Computed values

compound & space group & method & result \\
\hline
MnCo$_2$PtN & P4/mmm & r²SCAN & distance to the convex hull 40 meV per atom; energy of cohesion 4.91 eV/atom; Fermi-level density of states 0.52 per eV per atom; unrenormalized Sommerfeld coefficient γ$_0$ 6.10 mJ/(mol K²); ρ$_{calc}$ 11.17 g cm⁻³; formation energy per atom including spin-orbit coupling -0.270 eV/atom \\
Ti$_5$NbNi$_4$ & P4/mmm & r²SCAN & distance to the convex hull 63 meV per atom; energy of cohesion 5.11 eV/atom; Fermi-level density of states 0.88 per eV per atom; unrenormalized Sommerfeld coefficient γ$_0$ 20.7 mJ/(mol K²); ρ$_{calc}$ 6.60 g cm⁻³ \\
Cs$_2$At$_2$Cl$_5$ & C2/m & r²SCAN+rVV10 & distance to the convex hull 79 meV per atom; Fermi-level density of states 0.30 per eV per atom; unrenormalized Sommerfeld coefficient γ$_0$ 6.39 mJ/(mol K²); ρ$_{calc}$ 4.39 g cm⁻³; formation energy per atom including spin-orbit coupling -1.324 eV/atom \\
Cs4KMg3Br12 & Im-3m & r²SCAN+rVV10 & distance to the convex hull 69 meV per atom; energy of cohesion 3.14 eV/atom; Fermi-level density of states 0.67 per eV per atom; unrenormalized Sommerfeld coefficient γ$_0$ 31.6 mJ/(mol K²); ρ$_{calc}$ 3.98 g cm⁻³ \\
Pt$_6$InBi & P4/mmm & r²SCAN & distance to the convex hull 44 meV per atom; energy of cohesion 5.09 eV/atom; Fermi-level density of states 0.37 per eV per atom; unrenormalized Sommerfeld coefficient γ$_0$ 6.96 mJ/(mol K²); ρ$_{calc}$ 18.4 g cm⁻³; formation energy per atom including spin-orbit coupling -0.169 eV/atom \\
Ni$_4$GaP & Pmc2$_1$ & r²SCAN & distance to the convex hull 53 meV per atom; energy of cohesion 4.55 eV/atom; Fermi-level density of states 0.29 per eV per atom; unrenormalized Sommerfeld coefficient γ$_0$ 4.20 mJ/(mol K²); ρ$_{calc}$ 8.16 g cm⁻³ \\
La$_3$PtSn$_3$ & C2/m & r²SCAN & distance to the convex hull 19 meV per atom; energy of cohesion 4.90 eV/atom; Fermi-level density of states 0.52 per eV per atom; unrenormalized Sommerfeld coefficient γ$_0$ 8.54 mJ/(mol K²); ρ$_{calc}$ 7.96 g cm⁻³; formation energy per atom including spin-orbit coupling -1.000 eV/atom \\
Pr$_6$Fe$_{13}$Zn & I4/mcm & r²SCAN & distance to the convex hull 38 meV per atom; Fermi-level density of states 0.89 per eV per atom; unrenormalized Sommerfeld coefficient γ$_0$ 41.8 mJ/(mol K²); ρ$_{calc}$ 7.09 g cm⁻³; net non-4f magnetic moment 0.00 μB per formula unit \\
BaLaFe2O6 & P4/mmm & r²SCAN+U & distance to the convex hull 5 meV per atom; Fermi-level density of states 0.10 per eV per atom; unrenormalized Sommerfeld coefficient γ$_0$ 2.4 mJ/(mol K²); ρ$_{calc}$ 6.59 g cm⁻³ \\
Ca$_2$MnPt$_3$Si$_4$ & P-4m2 & r²SCAN & distance to the convex hull 0.0 meV per atom; energy of cohesion 5.21 eV/atom; Fermi-level density of states 0.44 per eV per atom; unrenormalized Sommerfeld coefficient γ$_0$ 10.4 mJ/(mol K²); ρ$_{calc}$ 7.98 g cm⁻³; formation energy per atom including spin-orbit coupling -0.896 eV/atom \\
TiPt$_{12}$Zn$_3$ & P4/mmm & r²SCAN & distance to the convex hull 2 meV per atom; energy of cohesion 5.36 eV/atom; Fermi-level density of states 0.75 per eV per atom; unrenormalized Sommerfeld coefficient γ$_0$ 28.3 mJ/(mol K²); ρ$_{calc}$ 18.1 g cm⁻³; formation energy per atom including spin-orbit coupling -0.506 eV/atom \\
BaInP & Pnma & r²SCAN+rVV10 & distance to the convex hull 0.0 meV per atom; energy of cohesion 3.77 eV/atom; Fermi-level density of states 0.06 per eV per atom; unrenormalized Sommerfeld coefficient γ$_0$ 0.39 mJ/(mol K²); ρ$_{calc}$ 5.24 g cm⁻³ \\
W3Mo13 & Amm2 & r²SCAN & distance to the convex hull 3 meV per atom; energy of cohesion 6.07 eV/atom; Fermi-level density of states 0.50 per eV per atom; unrenormalized Sommerfeld coefficient γ$_0$ 19.0 mJ/(mol K²); ρ$_{calc}$ 11.9 g cm⁻³; formation energy per atom including spin-orbit coupling 0.005 eV/atom \\
CrMnNi$_2$ & I-4m2 & r²SCAN & distance to the convex hull 105 meV per atom; energy of cohesion 4.07 eV/atom; Fermi-level density of states 1.06 per eV per atom; unrenormalized Sommerfeld coefficient γ$_0$ 9.96 mJ/(mol K²); ρ$_{calc}$ 7.82 g cm⁻³ \\
Sr$_4$CuIn$_3$ & Pmm2 & r²SCAN & distance to the convex hull 53 meV per atom; energy of cohesion 2.68 eV/atom; Fermi-level density of states 0.58 per eV per atom; unrenormalized Sommerfeld coefficient γ$_0$ 10.88 mJ/(mol K²); ρ$_{calc}$ 4.57 g cm⁻³ \\
Ce2PtSi2 & C2/m & r²SCAN & distance to the convex hull 5 meV per atom; energy of cohesion 5.62 eV/atom; Fermi-level density of states 0.88 per eV per atom; unrenormalized Sommerfeld coefficient γ$_0$ 10.35 mJ/(mol K²); ρ$_{calc}$ 7.82 g cm⁻³; formation energy per atom including spin-orbit coupling -1.019 eV/atom \\
LaZnAl & Ima2 & r²SCAN & distance to the convex hull 8 meV per atom; energy of cohesion 3.47 eV/atom; Fermi-level density of states 0.29 per eV per atom; unrenormalized Sommerfeld coefficient γ$_0$ 2.04 mJ/(mol K²); ρ$_{calc}$ 5.55 g cm⁻³ \\
Fe$_4$NiIr & P2$_1$/m & r²SCAN & distance to the convex hull 93 meV per atom; energy of cohesion 5.12 eV/atom; Fermi-level density of states 0.67 per eV per atom; unrenormalized Sommerfeld coefficient γ$_0$ 9.48 mJ/(mol K²); ρ$_{calc}$ 10.76 g cm⁻³; formation energy per atom including spin-orbit coupling -0.053 eV/atom \\
Ba$_2$AgAu & Amm2 & r²SCAN & distance to the convex hull 6 meV per atom; energy of cohesion 3.12 eV/atom; Fermi-level density of states 0.73 per eV per atom; unrenormalized Sommerfeld coefficient γ$_0$ 6.84 mJ/(mol K²); ρ$_{calc}$ 6.89 g cm⁻³; formation energy per atom including spin-orbit coupling -0.521 eV/atom \\
NiIr2O6 & P321 & r²SCAN+U & distance to the convex hull 77 meV per atom; Fermi-level density of states 0.45 per eV per atom; unrenormalized Sommerfeld coefficient γ$_0$ 9.54 mJ/(mol K²); ρ$_{calc}$ 9.86 g cm⁻³; formation energy per atom including spin-orbit coupling -1.000 eV/atom \\
ZrTaPd4 & Cmmm & r²SCAN & distance to the convex hull 63 meV per atom; energy of cohesion 5.63 eV/atom; Fermi-level density of states 0.33 per eV per atom; unrenormalized Sommerfeld coefficient γ$_0$ 4.62 mJ/(mol K²); ρ$_{calc}$ 11.75 g cm⁻³; formation energy per atom including spin-orbit coupling -0.626 eV/atom \\
Mn4Pt15Al & P4/mmm & r²SCAN & distance to the convex hull 5 meV per atom; energy of cohesion 5.64 eV/atom; Fermi-level density of states 0.74 per eV per atom; unrenormalized Sommerfeld coefficient γ$_0$ 34.8 mJ/(mol K²); ρ$_{calc}$ 17.69 g cm⁻³; formation energy per atom including spin-orbit coupling -0.530 eV/atom \\
Cs$_2$Au$_2$Cd$_3$ & C2/m & r²SCAN & distance to the convex hull 3 meV per atom; energy of cohesion 1.88 eV/atom; Fermi-level density of states 0.33 per eV per atom; unrenormalized Sommerfeld coefficient γ$_0$ 5.39 mJ/(mol K²); ρ$_{calc}$ 7.29 g cm⁻³; formation energy per atom including spin-orbit coupling -0.243 eV/atom \\
TaZnAl & Amm2 & r²SCAN & distance to the convex hull 16 meV per atom; energy of cohesion 4.66 eV/atom; Fermi-level density of states 0.18 per eV per atom; unrenormalized Sommerfeld coefficient γ$_0$ 1.29 mJ/(mol K²); ρ$_{calc}$ 10.12 g cm⁻³; formation energy per atom including spin-orbit coupling -0.326 eV/atom \\
BiSc$_4$Se$_3$ & Pmmm & r²SCAN & distance to the convex hull 71 meV per atom; energy of cohesion 4.77 eV/atom; Fermi-level density of states 0.60 per eV per atom; unrenormalized Sommerfeld coefficient γ$_0$ 11.28 mJ/(mol K²); ρ$_{calc}$ 5.88 g cm⁻³; formation energy per atom including spin-orbit coupling -1.512 eV/atom \\
TiAu$_3$Zn$_2$ & P4/mmm & r²SCAN & distance to the convex hull 18 meV per atom; energy of cohesion 3.31 eV/atom; Fermi-level density of states 0.44 per eV per atom; unrenormalized Sommerfeld coefficient γ$_0$ 6.18 mJ/(mol K²); ρ$_{calc}$ 13.23 g cm⁻³; formation energy per atom including spin-orbit coupling -0.341 eV/atom \\
SrCa12Zn6 & Im-3 & r²SCAN & distance to the convex hull 54 meV per atom; energy of cohesion 1.98 eV/atom; Fermi-level density of states 0.76 per eV per atom; unrenormalized Sommerfeld coefficient γ$_0$ 34.2 mJ/(mol K²); ρ$_{calc}$ 2.49 g cm⁻³ \\
FeAmI$_6$ & C2/m & r²SCAN+U+rVV10 & distance to the convex hull 86 meV per atom; Fermi-level density of states 0.51 per eV per atom; unrenormalized Sommerfeld coefficient γ$_0$ 9.52 mJ/(mol K²); ρ$_{calc}$ 5.66 g cm⁻³; formation energy per atom including spin-orbit coupling -0.777 eV/atom \\
Sc$_4$IrCu$_3$ & P4/mmm & r²SCAN & distance to the convex hull 10 meV per atom; energy of cohesion 4.87 eV/atom; Fermi-level density of states 0.62 per eV per atom; unrenormalized Sommerfeld coefficient γ$_0$ 11.60 mJ/(mol K²); ρ$_{calc}$ 6.93 g cm⁻³; formation energy per atom including spin-orbit coupling -0.498 eV/atom \\
Mg$_8$In$_5$Sn & I-4 & r²SCAN & distance to the convex hull 107 meV per atom; energy of cohesion 2.12 eV/atom; Fermi-level density of states 0.38 per eV per atom; unrenormalized Sommerfeld coefficient γ$_0$ 12.6 mJ/(mol K²); ρ$_{calc}$ 4.38 g cm⁻³; formation energy per atom including spin-orbit coupling -0.056 eV/atom \\
EuH2 & P63/mmc & r²SCAN & distance to the convex hull 35 meV per atom; energy of cohesion 2.93 eV/atom; Fermi-level density of states 0.06 per eV per atom; unrenormalized Sommerfeld coefficient γ$_0$ 0.45 mJ/(mol K²); ρ$_{calc}$ 6.78 g cm⁻³ \\
YNi$_{10}$Si$_2$ & P4/nmm & r²SCAN & distance to the convex hull 17 meV per atom; energy of cohesion 5.02 eV/atom; Fermi-level density of states 0.73 per eV per atom; unrenormalized Sommerfeld coefficient γ$_0$ 22.4 mJ/(mol K²); ρ$_{calc}$ 7.99 g cm⁻³ \\